Calculated properties

Compound, Space group, Theory, Result
Cl3Np, P63/m, r2SCAN+rVV10, elastic constant (C11) 58.3 GPa; elastic constant (C12) 23.3 GPa; elastic constant (C13) 35.7 GPa; elastic constant (C33) 77.3 GPa; elastic constant (C44) 32.7 GPa
BiI4Li, P2/m, r2SCAN+rVV10, elastic constant (C11) 31.2 GPa; elastic constant (C12) 10.0 GPa; elastic constant (C13) 6.5 GPa; elastic constant (C22) 35.5 GPa; elastic constant (C23) 7.9 GPa; elastic constant (C33) 21.4 GPa